Computed values

Task: estimate the r2SCAN meta-GGA result for G-phase Mn6Ni16Si7 (remark: metallic, and in good metals electrons carry most of the heat).
Answer: B/G 1.93, longitudinal wave velocity 6.49 km/s, transverse wave speed cT 3.59 km/s, mean sound velocity vm 4.00 km/s, Debye temperature 526 K and minimum lattice thermal conductivity 1.5 W/(m·K)

Q: What does r2SCAN meta-GGA give for La2Pt3ZnSi4 (space group P-4m2, no. 115) (remark: metallic, and in good metals electrons carry most of the heat)?
A: The B/G is 2.17, the longitudinal wave velocity is 4.88 km/s, the transverse wave speed cT is 2.60 km/s, the mean sound velocity vm is 2.91 km/s, the Debye temperature is 329 K and the minimum lattice thermal conductivity is 0.81 W/(m·K).

Q: What does r2SCAN meta-GGA give for KNd2NbO6 (space group C2/m, no. 12)?
A: The B/G is 2.06, the longitudinal wave velocity is 5.63 km/s, the transverse wave speed cT is 3.06 km/s, the mean sound velocity vm is 3.41 km/s, the Debye temperature is 410 K and the minimum lattice thermal conductivity is 1.1 W/(m·K).

Q: What does r2SCAN meta-GGA give for K6Be4O(CO3)6 (space group R-3, no. 148)?
A: The B/G is 2.76, the longitudinal wave velocity is 4.62 km/s, the transverse wave speed cT is 2.29 km/s, the mean sound velocity vm is 2.57 km/s, the Debye temperature is 316 K and the minimum lattice thermal conductivity is 0.88 W/(m·K).

Task: estimate the r2SCAN meta-GGA result for Hf2AuC (space group Cmcm, no. 63) (remark: metallic, and in good metals electrons carry most of the heat).
Answer: B/G 2.77, longitudinal wave velocity 4.28 km/s, transverse wave speed cT 2.11 km/s, mean sound velocity vm 2.37 km/s, Debye temperature 280 K and minimum lattice thermal conductivity 0.74 W/(m·K)

Q: What does r2SCAN meta-GGA give for Hf2Co2Al (space group Immm, no. 71) (remark: metallic, and in good metals electrons carry most of the heat)?
A: The B/G is 2.64, the longitudinal wave velocity is 4.70 km/s, the transverse wave speed cT is 2.36 km/s, the mean sound velocity vm is 2.64 km/s, the Debye temperature is 316 K and the minimum lattice thermal conductivity is 0.84 W/(m·K).

Q: What does r²SCAN+rVV10 give for BaP15 (space group P-1, no. 2) (remark: metallic, and in good metals electrons carry most of the heat)?
A: The B/G is 1.67, the longitudinal wave velocity is 4.44 km/s, the transverse wave speed cT is 2.56 km/s, the mean sound velocity vm is 2.84 km/s, the Debye temperature is 301 K and the minimum lattice thermal conductivity is 0.67 W/(m·K).

Task: estimate the r²SCAN+U result for MgFeP2O7 (space group P-1, no. 2).
Answer: B/G 1.92, longitudinal wave velocity 7.43 km/s, transverse wave speed cT 4.12 km/s, mean sound velocity vm 4.59 km/s, Debye temperature 614 K and minimum lattice thermal conductivity 1.8 W/(m·K)

Task: estimate the r²SCAN+U result for Sr2MnIrO6 (space group I4/m, no. 87).
Answer: B/G 2.28, longitudinal wave velocity 5.80 km/s, transverse wave speed cT 3.05 km/s, mean sound velocity vm 3.41 km/s, Debye temperature 442 K and minimum lattice thermal conductivity 1.3 W/(m·K)

Q: What does r2SCAN meta-GGA give for AuO (space group P21/c, no. 14)?
A: The B/G is 3.20, the longitudinal wave velocity is 3.26 km/s, the transverse wave speed cT is 1.53 km/s, the mean sound velocity vm is 1.73 km/s, the Debye temperature is 209 K and the minimum lattice thermal conductivity is 0.59 W/(m·K).

Task: estimate the r2SCAN meta-GGA result for FeCoSi2 (space group P21, no. 4) (remark: metallic, and in good metals electrons carry most of the heat).
Answer: B/G 1.61, longitudinal wave velocity 8.02 km/s, transverse wave speed cT 4.68 km/s, mean sound velocity vm 5.19 km/s, Debye temperature 701 K and minimum lattice thermal conductivity 2.0 W/(m·K)

Task: estimate the r²SCAN+U result for LiNbO3-type nickel titanate.
Answer: B/G 2.33, longitudinal wave velocity 7.84 km/s, transverse wave speed cT 4.09 km/s, mean sound velocity vm 4.58 km/s, Debye temperature 630 K and minimum lattice thermal conductivity 1.9 W/(m·K)

Task: estimate the r²SCAN+rVV10 result for La8Sb5Se (space group I-4, no. 82) (remark: metallic, and in good metals electrons carry most of the heat).
Answer: B/G 2.05, longitudinal wave velocity 3.83 km/s, transverse wave speed cT 2.08 km/s, mean sound velocity vm 2.32 km/s, Debye temperature 219 K and minimum lattice thermal conductivity 0.45 W/(m·K)

Q: What does r²SCAN+rVV10 give for Ge2SeS (space group Pmc21, no. 26)?
A: The B/G is 1.35, the longitudinal wave velocity is 3.53 km/s, the transverse wave speed cT is 2.15 km/s, the mean sound velocity vm is 2.38 km/s, the Debye temperature is 251 K and the minimum lattice thermal conductivity is 0.55 W/(m·K).

Task: estimate the r2SCAN meta-GGA result for La2RhAl4Ge2 (space group I4/mmm) (remark: metallic, and in good metals electrons carry most of the heat).
Answer: B/G 1.56, longitudinal wave velocity 5.32 km/s, transverse wave speed cT 3.13 km/s, mean sound velocity vm 3.47 km/s, Debye temperature 375 K and minimum lattice thermal conductivity 0.85 W/(m·K)

Q: What does r2SCAN meta-GGA give for Zr4PdAg (space group P4/mmm, no. 123) (remark: metallic, and in good metals electrons carry most of the heat)?
A: The B/G is 2.60, the longitudinal wave velocity is 4.80 km/s, the transverse wave speed cT is 2.42 km/s, the mean sound velocity vm is 2.71 km/s, the Debye temperature is 294 K and the minimum lattice thermal conductivity is 0.71 W/(m·K).

Q: What does r²SCAN+rVV10 give for Pt2GeO6 (space group C2/m)?
A: The B/G is 1.62, the longitudinal wave velocity is 4.32 km/s, the transverse wave speed cT is 2.51 km/s, the mean sound velocity vm is 2.79 km/s, the Debye temperature is 369 K and the minimum lattice thermal conductivity is 1.0 W/(m·K).

Task: estimate the r2SCAN meta-GGA result for Mg8Ga2Sn (space group C2/m, no. 12) (remark: metallic, and in good metals electrons carry most of the heat).
Answer: B/G 2.21, longitudinal wave velocity 4.73 km/s, transverse wave speed cT 2.51 km/s, mean sound velocity vm 2.81 km/s, Debye temperature 302 K and minimum lattice thermal conductivity 0.71 W/(m·K)

Q: What does r2SCAN meta-GGA give for Ca3RuGa3 (space group C2/m, no. 12) (remark: metallic, and in good metals electrons carry most of the heat)?
A: The B/G is 1.88, the longitudinal wave velocity is 4.35 km/s, the transverse wave speed cT is 2.43 km/s, the mean sound velocity vm is 2.70 km/s, the Debye temperature is 281 K and the minimum lattice thermal conductivity is 0.62 W/(m·K).

Q: What does r2SCAN meta-GGA give for AgPd2F6 (space group C2/m, no. 12)?
A: The B/G is 1.70, the longitudinal wave velocity is 2.48 km/s, the transverse wave speed cT is 1.43 km/s, the mean sound velocity vm is 1.59 km/s, the Debye temperature is 184 K and the minimum lattice thermal conductivity is 0.45 W/(m·K).

Task: estimate the r2SCAN meta-GGA result for Ba3TiIr2O9 (space group P63/mmc) (remark: metallic, and in good metals electrons carry most of the heat).
Answer: B/G 2.28, longitudinal wave velocity 5.42 km/s, transverse wave speed cT 2.85 km/s, mean sound velocity vm 3.18 km/s, Debye temperature 399 K and minimum lattice thermal conductivity 1.1 W/(m·K)

Task: estimate the r²SCAN+rVV10 result for Rb5PtAs2 (space group P63/mmc, no. 194) (remark: metallic, and in good metals electrons carry most of the heat).
Answer: B/G 3.08, longitudinal wave velocity 2.45 km/s, transverse wave speed cT 1.17 km/s, mean sound velocity vm 1.31 km/s, Debye temperature 118 K and minimum lattice thermal conductivity 0.24 W/(m·K)

Q: What does r2SCAN meta-GGA give for Ta3CuAl2C (space group Fd-3m) (remark: metallic, and in good metals electrons carry most of the heat)?
A: The B/G is 1.45, the longitudinal wave velocity is 5.92 km/s, the transverse wave speed cT is 3.55 km/s, the mean sound velocity vm is 3.93 km/s, the Debye temperature is 484 K and the minimum lattice thermal conductivity is 1.2 W/(m·K).

Q: What does r²SCAN+rVV10 give for AgMg2InTe4 (space group I-42m, no. 121)?
A: The B/G is 3.15, the longitudinal wave velocity is 3.47 km/s, the transverse wave speed cT is 1.64 km/s, the mean sound velocity vm is 1.84 km/s, the Debye temperature is 170 K and the minimum lattice thermal conductivity is 0.36 W/(m·K).